r2SCAN meta-GGA gives HfV2Ta6C6 [Immm] a unit-cell volume of 377.8 Å³ and a number of atoms in the cell of 30. r2SCAN+rVV10 predicts that CuTh2N3 [Immm] has a unit-cell volume (Z = 2) of 199.3 Å³ and a volume per atom of 16.61 Å³. DFT (PBEsol) gives Fe3Co2Pt6Ni [Amm2] a unit-cell volume (Z = 2) of 315.9 Å³ and a volume per atom of 13.16 Å³. r2SCAN meta-GGA gives BeMgO2 [I-42d] a unit-cell volume of 144.6 Å³ and a number of atoms in the cell of 16.